Within r2SCAN, La5MgAl4 in #123 is found to have a volume-normalized absorption cross section of a small nanosphere in water (400–700 nm) of 14 μm²/μm³ and a volume-normalized absorption cross section of a small nanosphere in water (700–1350 nm) of 3.5 μm²/μm³.